Simulation summary

crystal & space group & theory & result \\
\hline
Hg2ZnSe2Te & I-4m2, #119 & SevenNet-0 (machine-learned potential) & unit cell volume 361.4 Å³; number of atoms in the cell 12; volume per atom 30.12 Å³ \\
K3AgCu2F9 & P-3m1, #164 & DFT-r2SCAN & volume of the conventional unit cell 209.8 Å³; number of atoms in the cell 15 \\
Ba3Bi2O8 & R-3m & r²SCAN+rVV10 & volume of the conventional unit cell (hexagonal axes, Z = 3) 710.6 Å³ \\
TbZn3 & Pnma, #62 & SevenNet-l3i5 (machine-learned potential) & cell volume V (Z = 4) 299.1 Å³; volume per atom 18.69 Å³ \\